Calculated properties

Mg5NiO6 [C2/m], at 600 K | r2SCAN+U | cutoff frequency for 50% of the phonon heat transport: 110 cm^-1 | cutoff frequency for 90% of the phonon heat transport: 376 cm^-1
Y2CuZn [P4/mmm] | r²SCAN | Y 4d PDOS at E$_F$ (states/eV/Y atom): 0.83 | Cu 3d PDOS at E$_F$ (states/eV/Cu atom): 0.091 | Zn 3d PDOS at E$_F$ (states/eV/Zn atom): 0.013
IrYSi$_3$(110) surface [#107] | r²SCAN | specific surface energy: 1.47 J m-2
Co$_3$AgO$_6$ [#63] | r²SCAN | volume: 12.3 Å3/atom
AlCo$_2$Nd$_2$ [#71] | r²SCAN | imaginary part of the interband dielectric function at 3 eV: 13 | imaginary part of the interband dielectric function at 5 eV: 6.7
LaSeCl [#62], evaluated at temperature T = 300 K | r2SCAN+rVV10 | lattice thermal conductivity κ$_L$ of an individual 100 nm crystallite along the a axis: 2.0 W/(m·K) | lattice thermal conductivity along the b axis within a single 100 nm grain: 2.1 W/(m·K) | single-grain lattice thermal conductivity κ$_l$ (c axis, 100 nm grain): 1.8 W/(m·K)
Ga$_3$Ir$_2$RuZr$_3$ [#189] | r²SCAN | imaginary part of the interband dielectric function at 0.5 eV: 69 | imaginary part of the interband dielectric function at 0.75 eV: 52 | imaginary part of the interband dielectric function at 1 eV: 29 | imaginary part of the interband dielectric function at 1.25 eV: 19 | imaginary part of the interband dielectric function at 1.5 eV: 14 | imaginary part of the interband dielectric function at 2 eV: 15
amorphous Sb10Se69Te21 | r2SCAN+rVV10 (remark: a learned potential made the glass) | c$_v$ (harmonic, 500 K): 0.263 J/(g K) | c$_v$ (harmonic, 600 K): 0.264 J/(g K)